Computed values

According to an optimally tuned hybrid (PBE-based), BeO (space group #186) has a computed direct–fundamental bandgap difference (optimally tuned hybrid functional) of 0.00 eV, a tuned short-range Hartree–Fock exchange fraction of 37.0 % and a spread Ω of the Wannier function used in the optimal tuning of 0.82 Å².
According to an optimally tuned hybrid (PBE-based, with a spin-orbit correction), AgAl<sub>3</sub>As<sub>2</sub>Te<sub>2</sub> (space group #115) has a computed direct–fundamental bandgap difference (optimally tuned hybrid functional) of 0.04 eV.
At the an optimally tuned hybrid (PBE-based, with a spin-orbit correction) level, orthorhombic ZnSiN<sub>2</sub> shows a computed direct–fundamental bandgap difference (optimally tuned hybrid functional) of 0.30 eV.
According to an optimally tuned hybrid (PBE-based, with a spin-orbit correction), Y4Zr3O12 (space group P-1) has a computed direct–fundamental bandgap difference (optimally tuned hybrid functional) of 0.14 eV.
At the an optimally tuned hybrid (PBE-based, with a spin-orbit correction) level, K<sub>2</sub>VSbSe<sub>2</sub>S<sub>3</sub> (space group #40) shows a computed direct–fundamental bandgap difference (optimally tuned hybrid functional) of 0.00 eV.
According to an optimally tuned hybrid (PBE-based), SmHfZr4GeNbO16 (space group P2) (remark: 4f levels left out) has a computed direct–fundamental bandgap difference (optimally tuned hybrid functional) of 0.00 eV, a tuned short-range Hartree–Fock exchange fraction of 25.4 % and a spread Ω of the Wannier function used in the optimal tuning of 1.00 Å².
At the an optimally tuned hybrid (PBE-based, with a spin-orbit correction) level, LiTlAgInSe<sub>4</sub> (space group #82) shows a computed direct–fundamental bandgap difference (optimally tuned hybrid functional) of 0.00 eV.